According to r2SCAN meta-GGA, BaAg2S2 in I41/amd (remark: without LO-TO splitting) has a highest phonon wavenumber at q = 0 (without LO–TO splitting) of 332 cm-1.
According to SOGGA, SrIrRhO6 in P-31m has a density of electronic states g(E) within roughly 0.4 eV on either side of the Fermi level of 0.731 states/eV per atom, a spin polarisation near the Fermi level of 2.83 % and a largest atomic spin magnetic moment of 0.376 μ_B.